Ba2As2TeO9 (P-1); r2SCAN; C24: 6.3 GPa; C25: 0.4 GPa; C26: 2.6 GPa; C34: -13.9 GPa; C35: 5.2 GPa; C36: -3.9 GPa
wurtz-kesterite Li$_2$ZnGeSe$_4$; r2SCAN; C46: -0.5 GPa
ZrPd$_3$In$_2$ (P-3m1); r2SCAN; C11: 205 GPa; C12: 120 GPa; C13: 104 GPa; C33: 221 GPa; C44: 30.5 GPa; C14: 20.0 GPa
IrAl$_3$ (P6$_3$/mmc); r2SCAN; C11: 271 GPa; C12: 194 GPa; C13: 48.8 GPa; C33: 366 GPa; C44: 58.4 GPa
Tb$_5$NiPb$_3$ (P6$_3$/mcm); r2SCAN; C11: 126 GPa; C12: 48.2 GPa; C13: 37.8 GPa; C33: 84.4 GPa; C44: 33.8 GPa
MnPd$_6$Pt$_5$ (Cmmm); r2SCAN; C44: 90.3 GPa; C55: 88.7 GPa; C66: 94.8 GPa
Ni$_4$CoO$_8$ (C2/m); r2SCAN+U; C11: 332 GPa; C12: 111 GPa; C13: 66.0 GPa; C22: 321 GPa; C23: 69.4 GPa; C33: 152 GPa
Sr4HfZr3O12 (P-1); r2SCAN; C45: 0.0 GPa; C46: 0.1 GPa; C56: 0.2 GPa